First-principles data

According to r2SCAN+rVV10, the (110) surface of ZnBeSi2N4 (I-4) (remark: from the mean of two faces 0.9 eV apart) has a surface semilocal EA of 2.67 eV and a surface semilocal IP of 6.69 eV.